Y3IrAl3SnGe in P-6 | r2SCAN meta-GGA | absorption cross section per unit volume of a small sphere in water from 400 to 700 nm 9.8 μm²/μm³ | absorption cross section per unit volume of a small sphere in water from 700 to 1350 nm 3.1 μm²/μm³
Y5AsS4 in Immm, #71 | r2SCAN meta-GGA | absorption cross section per unit volume of a small sphere in water from 400 to 700 nm 45 μm²/μm³ | absorption cross section per unit volume of a small sphere in water from 700 to 1350 nm 5.1 μm²/μm³
Sc2Pt3Cu3 in Pmmm | r2SCAN meta-GGA | absorption cross section per unit volume of a small sphere in water from 400 to 700 nm 12 μm²/μm³ | absorption cross section per unit volume of a small sphere in water from 700 to 1350 nm 4.0 μm²/μm³
FeGe in Pnma, #62 | r2SCAN meta-GGA | absorption cross section per unit volume of a small sphere in water from 400 to 700 nm 15 μm²/μm³ | absorption cross section per unit volume of a small sphere in water from 700 to 1350 nm 5.1 μm²/μm³
Nb3WMo in C2/m, #12 | r2SCAN meta-GGA | absorption cross section per unit volume of a small sphere in water from 400 to 700 nm 11 μm²/μm³ | absorption cross section per unit volume of a small sphere in water from 700 to 1350 nm 4.1 μm²/μm³
Sc6NiRu in I4/mmm, #139 | r2SCAN meta-GGA | absorption cross section per unit volume of a small sphere in water from 400 to 700 nm 18 μm²/μm³ | absorption cross section per unit volume of a small sphere in water from 700 to 1350 nm 7.2 μm²/μm³
Sr2LaYS4 in P2/m, #10 | r²SCAN+rVV10 | absorption cross section per unit volume of a small sphere in water from 400 to 700 nm 13 μm²/μm³ | absorption cross section per unit volume of a small sphere in water from 700 to 1350 nm 37 μm²/μm³
ScHfIrPd in F-43m, #216 | r2SCAN meta-GGA | absorption cross section per unit volume of a small sphere in water from 400 to 700 nm 23 μm²/μm³ | absorption cross section per unit volume of a small sphere in water from 700 to 1350 nm 5.7 μm²/μm³
Nb2Ga in I4/mcm | r2SCAN meta-GGA | absorption cross section per unit volume of a small sphere in water from 400 to 700 nm 13 μm²/μm³ | absorption cross section per unit volume of a small sphere in water from 700 to 1350 nm 4.0 μm²/μm³
Zr3NbAl8 in R3m, #160 | r2SCAN meta-GGA | absorption cross section per unit volume of a small sphere in water from 400 to 700 nm 11 μm²/μm³ | absorption cross section per unit volume of a small sphere in water from 700 to 1350 nm 4.4 μm²/μm³
BaIn3 in P63/mmc, #194 | r2SCAN meta-GGA | absorption cross section per unit volume of a small sphere in water from 400 to 700 nm 16 μm²/μm³ | absorption cross section per unit volume of a small sphere in water from 700 to 1350 nm 4.7 μm²/μm³
BaCuTe2Se4 in I-42m | r²SCAN+rVV10 | absorption cross section per unit volume of a small sphere in water from 400 to 700 nm 19 μm²/μm³ | absorption cross section per unit volume of a small sphere in water from 700 to 1350 nm 7.0 μm²/μm³
TaV4Mo5 in P4/mmm, #123 | r2SCAN meta-GGA | absorption cross section per unit volume of a small sphere in water from 400 to 700 nm 10 μm²/μm³ | absorption cross section per unit volume of a small sphere in water from 700 to 1350 nm 4.1 μm²/μm³
CaPd3Bi in Imma, #74 | r2SCAN meta-GGA | absorption cross section per unit volume of a small sphere in water from 400 to 700 nm 21 μm²/μm³ | absorption cross section per unit volume of a small sphere in water from 700 to 1350 nm 5.4 μm²/μm³
YMgZn3 in Cmcm, #63 | r2SCAN meta-GGA | absorption cross section per unit volume of a small sphere in water from 400 to 700 nm 19 μm²/μm³ | absorption cross section per unit volume of a small sphere in water from 700 to 1350 nm 4.1 μm²/μm³
Y2Ga2GeSi in Amm2 | r2SCAN meta-GGA | absorption cross section per unit volume of a small sphere in water from 400 to 700 nm 11 μm²/μm³ | absorption cross section per unit volume of a small sphere in water from 700 to 1350 nm 4.1 μm²/μm³
YIr2GaSi in P4/nmm, #129 | r2SCAN meta-GGA | absorption cross section per unit volume of a small sphere in water from 400 to 700 nm 16 μm²/μm³ | absorption cross section per unit volume of a small sphere in water from 700 to 1350 nm 6.4 μm²/μm³
SnAsTe3 in R3m | r²SCAN+rVV10 | absorption cross section per unit volume of a small sphere in water from 400 to 700 nm 7.8 μm²/μm³ | absorption cross section per unit volume of a small sphere in water from 700 to 1350 nm 3.0 μm²/μm³